We ran HSE06 on the Sr-Ag-Ga compound SrAg2Ga (R-3m, #166) (+1.6% [1-100] uniaxial strain) and found that its lowest optical phonon at the zone centre (negative if imaginary) is 43.09 cm⁻¹. When PH2F3 (Cmcm, #63) (pressurized to 1.5 GPa) is calculated with PBEsol+D3, the lowest optical phonon at the zone centre (negative if imaginary) is -31.45 cm⁻¹.